{"compound": "AlRhIrMg", "space_group": "F-43m, no. 216", "method": "vdW-DF2", "lowest optical phonon at the zone centre (negative if imaginary) [cm⁻¹]": 158.0}
{"compound": "Ti2Si3C5", "space_group": "Imm2", "method": "PET-OMat-S (machine-learned potential)", "lowest optical phonon at the zone centre (negative if imaginary) [cm⁻¹]": 156.4}
{"compound": "HfNH", "space_group": "F-43m, no. 216", "method": "DFT-r2SCAN", "lowest optical phonon at the zone centre (negative if imaginary) [cm⁻¹]": 388.5}
{"compound": "AcSr2NaTe2Se2", "space_group": "P2/m, no. 10", "system": "+3% [010] uniaxial strain", "method": "DFT-PBEsol", "lowest optical phonon at the zone centre (negative if imaginary) [cm⁻¹]": 40.80}
{"compound": "VLiSe3", "space_group": "Cm, no. 8", "method": "optB88-vdW", "lowest optical phonon at the zone centre (negative if imaginary) [cm⁻¹]": 66.58}
{"compound": "Cu2InGaO4", "space_group": "P2/m", "method": "DFT-r2SCAN", "lowest optical phonon at the zone centre (negative if imaginary) [cm⁻¹]": 57.32, "mean lattice thermal conductivity at 300 K [W/(m K)]": 17.22, "mean lattice thermal conductivity at 300 K with a single isotope of each element [W/(m K)]": 17.50}
{"compound": "Ag2Pt3Ba", "space_group": "P6/mmm, no. 191", "system": "at the lattice parameters of BaPt3Cu2", "method": "MACE-MPA-0 (machine-learned potential)", "lowest optical phonon at the zone centre (negative if imaginary) [cm⁻¹]": 65.98}
{"compound": "CdGe4Te5", "space_group": "I4/mmm, no. 139", "system": "at the lattice parameters of CdSn4Te5", "method": "DFT-PBEsol", "lowest optical phonon at the zone centre (negative if imaginary) [cm⁻¹]": -107.1}
{"compound": "Bi2CaO6", "space_group": "P-31m, no. 162", "system": "+1% (0001) biaxial strain, out-of-plane dimension fixed", "method": "DFT-PBEsol", "lowest optical phonon at the zone centre (negative if imaginary) [cm⁻¹]": 73.82}
{"compound": "Ga2Mn3Ni3", "space_group": "Pmmm, no. 47", "method": "DFT-r2SCAN", "remark": "not the ground state; doubtful", "lowest optical phonon at the zone centre (negative if imaginary) [cm⁻¹]": 132.7}
{"compound": "RuNb5", "space_group": "P4/mmm, no. 123", "method": "PET-MAD-S 1.6 (machine-learned potential)", "lowest optical phonon at the zone centre (negative if imaginary) [cm⁻¹]": 71.87}
{"compound": "Zn2AuTi", "space_group": "P4/mmm, no. 123", "method": "MACE-MPA-0 (machine-learned potential)", "lowest optical phonon at the zone centre (negative if imaginary) [cm⁻¹]": 57.58}
{"compound": "MnTe2", "space_group": "P-3m1", "method": "rVV10", "lowest optical phonon at the zone centre (negative if imaginary) [cm⁻¹]": 87.28}
{"compound": "Ga2MgSiO6", "space_group": "R3, no. 146", "method": "DFT-r2SCAN", "lowest optical phonon at the zone centre (negative if imaginary) [cm⁻¹]": 189.8, "mean electronic relative permittivity": 3.523, "long-wavelength refractive index (mean over directions)": 1.877, "birefringence (extraordinary less ordinary index)": -0.024}
{"compound": "Zn2ScLa", "space_group": "Fm-3m, no. 225", "method": "PET-OMAD-S (machine-learned potential)", "lowest optical phonon at the zone centre (negative if imaginary) [cm⁻¹]": 103.6}
{"compound": "Zr3Ti3Ge2Si", "space_group": "P-62m", "method": "PET-OMat-S (machine-learned potential)", "lowest optical phonon at the zone centre (negative if imaginary) [cm⁻¹]": 136.0}